r2SCAN + SOC predicts that holes in the valence band of K₂O₂ (Cmce, No. 64) (remark: The holes are so heavy that they may hop rather than move in bands, which the calculation assumes) has a Seebeck coefficient S at T = 600 K and doping concentration 1e+18 cm⁻³ of 887 μV/K, a Seebeck coefficient S at T = 600 K and doping concentration 1e+19 cm⁻³ of 688 μV/K, a Seebeck coefficient S at T = 600 K and doping concentration 1e+20 cm⁻³ of 490 μV/K and a Seebeck coefficient S at T = 600 K and doping concentration 1e+21 cm⁻³ of 292 μV/K.
r2SCAN + SOC predicts that holes in the valence band of chalcopyrite MgSnAs₂ (I-42d, No. 122) (remark: The undoped crystal's own electrons and holes change the coefficient by 10 μV/K or more up to 10¹⁸ per cm³ at 900 K, and the second set's often at heavier doping and lower temperature too. Those values hang on the gap, and on giving electrons and holes the same relaxation time. r2SCAN usually makes a gap too narrow. HSE06 gives these bands a gap of 1.25 eV) has a Seebeck coefficient S at T = 600 K and doping concentration 1e+18 cm⁻³ of 595 μV/K, a Seebeck coefficient S at T = 600 K and doping concentration 1e+19 cm⁻³ of 400 μV/K, a Seebeck coefficient S at T = 600 K and doping concentration 1e+20 cm⁻³ of 222 μV/K and a Seebeck coefficient S at T = 600 K and doping concentration 1e+21 cm⁻³ of 94 μV/K.
r2SCAN + SOC gives holes in the valence band of CaBi₄S₇ (Cm, No. 8) (remark: The undoped crystal's own electrons and holes change the coefficient by 10 μV/K or more up to 10¹⁹ per cm³ at 900 K, and the second set's often at heavier doping and lower temperature too. Those values, of which some even have their sign reversed, hang on the gap, and on giving electrons and holes the same relaxation time. r2SCAN usually makes a gap too narrow. HSE06 gives these bands a gap of 1.00 eV) a Seebeck coefficient S at T = 600 K and doping concentration 1e+18 cm⁻³ of 600 μV/K, a Seebeck coefficient S at T = 600 K and doping concentration 1e+19 cm⁻³ of 411 μV/K, a Seebeck coefficient S at T = 600 K and doping concentration 1e+20 cm⁻³ of 241 μV/K and a Seebeck coefficient S at T = 600 K and doping concentration 1e+21 cm⁻³ of 102 μV/K.
HSE06 gives conduction electrons in Ho₂O₂Se (P-3m1, No. 164) a Seebeck coefficient S at T = 600 K and doping concentration 1e+18 cm⁻³ of -600 μV/K, a Seebeck coefficient S at T = 600 K and doping concentration 1e+19 cm⁻³ of -402 μV/K, a Seebeck coefficient S at T = 600 K and doping concentration 1e+20 cm⁻³ of -213 μV/K and a Seebeck coefficient S at T = 600 K and doping concentration 1e+21 cm⁻³ of -70 μV/K.
r2SCAN + SOC gives conduction electrons in scheelite-type YVO₄ a Seebeck coefficient S at T = 600 K and doping concentration 1e+18 cm⁻³ of -820 μV/K, a Seebeck coefficient S at T = 600 K and doping concentration 1e+19 cm⁻³ of -622 μV/K, a Seebeck coefficient S at T = 600 K and doping concentration 1e+20 cm⁻³ of -425 μV/K and a Seebeck coefficient S at T = 600 K and doping concentration 1e+21 cm⁻³ of -233 μV/K.
r2SCAN + SOC predicts that conduction electrons in K₂Zr(IO₃)₆ (R-3, No. 148) has a Seebeck coefficient S at T = 600 K and doping concentration 1e+18 cm⁻³ of -735 μV/K, a Seebeck coefficient S at T = 600 K and doping concentration 1e+19 cm⁻³ of -537 μV/K, a Seebeck coefficient S at T = 600 K and doping concentration 1e+20 cm⁻³ of -338 μV/K and a Seebeck coefficient S at T = 600 K and doping concentration 1e+21 cm⁻³ of -137 μV/K.
HSE06 + SOC predicts that conduction electrons in rhombohedral alite (Ca₃SiO₅) has a Seebeck coefficient S at T = 600 K and doping concentration 1e+18 cm⁻³ of -495 μV/K, a Seebeck coefficient S at T = 600 K and doping concentration 1e+19 cm⁻³ of -300 μV/K and a Seebeck coefficient S at T = 600 K and doping concentration 1e+20 cm⁻³ of -126 μV/K.
HSE06 + SOC predicts that conduction electrons in high carnegieite (NaAlSiO₄) has a Seebeck coefficient S at T = 600 K and doping concentration 1e+18 cm⁻³ of -497 μV/K, a Seebeck coefficient S at T = 600 K and doping concentration 1e+19 cm⁻³ of -302 μV/K and a Seebeck coefficient S at T = 600 K and doping concentration 1e+20 cm⁻³ of -127 μV/K.
r2SCAN + SOC predicts that conduction electrons in stillwellite-type LaSiBO₅ (P3₁, No. 144) (remark: The electrons are so heavy that they may hop rather than move in bands, which the calculation assumes) has a Seebeck coefficient S at T = 600 K and doping concentration 1e+18 cm⁻³ of -913 μV/K, a Seebeck coefficient S at T = 600 K and doping concentration 1e+19 cm⁻³ of -715 μV/K, a Seebeck coefficient S at T = 600 K and doping concentration 1e+20 cm⁻³ of -516 μV/K and a Seebeck coefficient S at T = 600 K and doping concentration 1e+21 cm⁻³ of -318 μV/K.
HSE06 + SOC gives holes in the valence band of Li₂O (Fm-3m, No. 225) a Seebeck coefficient S at T = 600 K and doping concentration 1e+18 cm⁻³ of 818 μV/K, a Seebeck coefficient S at T = 600 K and doping concentration 1e+19 cm⁻³ of 620 μV/K, a Seebeck coefficient S at T = 600 K and doping concentration 1e+20 cm⁻³ of 422 μV/K and a Seebeck coefficient S at T = 600 K and doping concentration 1e+21 cm⁻³ of 230 μV/K.
r2SCAN + SOC gives conduction electrons in Cu₂CdSnSe₃S (Cm, No. 8) (remark: The undoped crystal's own electrons and holes change the coefficient by 10 μV/K or more up to 10¹⁸ per cm³ at 300 K, up to 10¹⁹ at 600 K and up to 10¹⁹ at 900 K, and the second set's often at heavier doping and lower temperature too. Those values hang on the gap, and on giving electrons and holes the same relaxation time. r2SCAN usually makes a gap too narrow. HSE06 gives these bands a gap of 0.71 eV) a Seebeck coefficient S at T = 600 K and doping concentration 1e+18 cm⁻³ of -75 μV/K, a Seebeck coefficient S at T = 600 K and doping concentration 1e+19 cm⁻³ of -96 μV/K and a Seebeck coefficient S at T = 600 K and doping concentration 1e+20 cm⁻³ of -66 μV/K.
HSE06 + SOC gives electrons in anti-Ruddlesden-Popper Ca4Sb2O (I4/mmm) a Seebeck coefficient S at T = 600 K and doping concentration 1e+18 cm⁻³ of -434 μV/K, a Seebeck coefficient S at T = 600 K and doping concentration 1e+19 cm⁻³ of -242 μV/K and a Seebeck coefficient S at T = 600 K and doping concentration 1e+20 cm⁻³ of -91 μV/K.
r2SCAN + SOC predicts that conduction electrons in Ge₂OF₄ (Cc, No. 9) has a Seebeck coefficient S at T = 600 K and doping concentration 1e+18 cm⁻³ of -668 μV/K, a Seebeck coefficient S at T = 600 K and doping concentration 1e+19 cm⁻³ of -470 μV/K, a Seebeck coefficient S at T = 600 K and doping concentration 1e+20 cm⁻³ of -273 μV/K and a Seebeck coefficient S at T = 600 K and doping concentration 1e+21 cm⁻³ of -93 μV/K.
r2SCAN + SOC gives electrons in double perovskite Ba2ScTaO6 (Fm-3m) a Seebeck coefficient S at T = 600 K and doping concentration 1e+18 cm⁻³ of -660 μV/K, a Seebeck coefficient S at T = 600 K and doping concentration 1e+19 cm⁻³ of -462 μV/K, a Seebeck coefficient S at T = 600 K and doping concentration 1e+20 cm⁻³ of -273 μV/K and a Seebeck coefficient S at T = 600 K and doping concentration 1e+21 cm⁻³ of -122 μV/K.
HSE06 + SOC predicts that holes in Ge2TeSe (Pmc21) has a Seebeck coefficient S at T = 600 K and doping concentration 1e+18 cm⁻³ of 256 μV/K, a Seebeck coefficient S at T = 600 K and doping concentration 1e+19 cm⁻³ of 386 μV/K, a Seebeck coefficient S at T = 600 K and doping concentration 1e+20 cm⁻³ of 217 μV/K and a Seebeck coefficient S at T = 600 K and doping concentration 1e+21 cm⁻³ of 78 μV/K.
HSE06 + SOC gives holes in the valence band of Na₄OBr₂ (I4/mmm, No. 139) (remark: The holes are so heavy that they may hop rather than move in bands, which the calculation assumes) a Seebeck coefficient S at T = 600 K and doping concentration 1e+18 cm⁻³ of 837 μV/K, a Seebeck coefficient S at T = 600 K and doping concentration 1e+19 cm⁻³ of 638 μV/K, a Seebeck coefficient S at T = 600 K and doping concentration 1e+20 cm⁻³ of 440 μV/K and a Seebeck coefficient S at T = 600 K and doping concentration 1e+21 cm⁻³ of 243 μV/K.
r2SCAN + SOC gives holes in the valence band of Ca₄Bi₂Te (I-42d, No. 122) (remark: The undoped crystal's own electrons and holes change the coefficient by 10 μV/K or more up to 10¹⁸ per cm³ at 900 K, and the second set's often at heavier doping and lower temperature too. Those values hang on the gap, and on giving electrons and holes the same relaxation time. r2SCAN usually makes a gap too narrow. HSE06 gives these bands a gap of 1.19 eV) a Seebeck coefficient S at T = 600 K and doping concentration 1e+18 cm⁻³ of 455 μV/K, a Seebeck coefficient S at T = 600 K and doping concentration 1e+19 cm⁻³ of 268 μV/K and a Seebeck coefficient S at T = 600 K and doping concentration 1e+20 cm⁻³ of 123 μV/K.
HSE06 + SOC gives holes in the valence band of BaSrZrSnO₆ (F-43m, No. 216) a Seebeck coefficient S at T = 600 K and doping concentration 1e+18 cm⁻³ of 802 μV/K, a Seebeck coefficient S at T = 600 K and doping concentration 1e+19 cm⁻³ of 604 μV/K, a Seebeck coefficient S at T = 600 K and doping concentration 1e+20 cm⁻³ of 406 μV/K and a Seebeck coefficient S at T = 600 K and doping concentration 1e+21 cm⁻³ of 210 μV/K.
r2SCAN + SOC gives conduction electrons in Cu₂ZnSiSe₃S (Cm, No. 8) a Seebeck coefficient S at T = 600 K and doping concentration 1e+18 cm⁻³ of -358 μV/K, a Seebeck coefficient S at T = 600 K and doping concentration 1e+19 cm⁻³ of -177 μV/K and a Seebeck coefficient S at T = 600 K and doping concentration 1e+20 cm⁻³ of -92 μV/K.
HSE06 + SOC predicts that conduction electrons in KAuCl₄ (P2₁/c, No. 14) has a Seebeck coefficient S at T = 600 K and doping concentration 1e+18 cm⁻³ of -646 μV/K, a Seebeck coefficient S at T = 600 K and doping concentration 1e+19 cm⁻³ of -448 μV/K, a Seebeck coefficient S at T = 600 K and doping concentration 1e+20 cm⁻³ of -257 μV/K and a Seebeck coefficient S at T = 600 K and doping concentration 1e+21 cm⁻³ of -81 μV/K.
HSE06 + SOC gives conduction electrons in AuSiP (R3m, No. 160) a Seebeck coefficient S at T = 600 K and doping concentration 1e+18 cm⁻³ of -490 μV/K, a Seebeck coefficient S at T = 600 K and doping concentration 1e+19 cm⁻³ of -298 μV/K and a Seebeck coefficient S at T = 600 K and doping concentration 1e+20 cm⁻³ of -136 μV/K.
HSE06 + SOC predicts that holes in BaCuTeF (P4/nmm) has a Seebeck coefficient S at T = 600 K and doping concentration 1e+18 cm⁻³ of 558 μV/K, a Seebeck coefficient S at T = 600 K and doping concentration 1e+19 cm⁻³ of 360 μV/K, a Seebeck coefficient S at T = 600 K and doping concentration 1e+20 cm⁻³ of 171 μV/K and a Seebeck coefficient S at T = 600 K and doping concentration 1e+21 cm⁻³ of 69 μV/K.
r2SCAN + SOC predicts that holes in the valence band of Be₂(BO₃)(OH)·H₂O (P1, No. 1) (remark: The holes are so heavy that they may hop rather than move in bands, which the calculation assumes) has a Seebeck coefficient S at T = 600 K and doping concentration 1e+18 cm⁻³ of 834 μV/K, a Seebeck coefficient S at T = 600 K and doping concentration 1e+19 cm⁻³ of 636 μV/K, a Seebeck coefficient S at T = 600 K and doping concentration 1e+20 cm⁻³ of 438 μV/K and a Seebeck coefficient S at T = 600 K and doping concentration 1e+21 cm⁻³ of 241 μV/K.
r2SCAN + SOC predicts that conduction electrons in RbBiS₂ (R-3m, No. 166) (remark: The undoped crystal's own electrons and holes change the coefficient by 10 μV/K or more up to 10¹⁸ per cm³ at 900 K, and the second set's often at heavier doping and lower temperature too. Those values hang on the gap, and on giving electrons and holes the same relaxation time. r2SCAN usually makes a gap too narrow. HSE06 gives these bands a gap of 1.49 eV) has a Seebeck coefficient S at T = 600 K and doping concentration 1e+18 cm⁻³ of -495 μV/K, a Seebeck coefficient S at T = 600 K and doping concentration 1e+19 cm⁻³ of -301 μV/K and a Seebeck coefficient S at T = 600 K and doping concentration 1e+20 cm⁻³ of -131 μV/K.
HSE06 + SOC predicts that conduction electrons in Ba₂SrS₃ (P-3m1, No. 164) has a Seebeck coefficient S at T = 600 K and doping concentration 1e+18 cm⁻³ of -590 μV/K, a Seebeck coefficient S at T = 600 K and doping concentration 1e+19 cm⁻³ of -392 μV/K, a Seebeck coefficient S at T = 600 K and doping concentration 1e+20 cm⁻³ of -202 μV/K and a Seebeck coefficient S at T = 600 K and doping concentration 1e+21 cm⁻³ of -61 μV/K.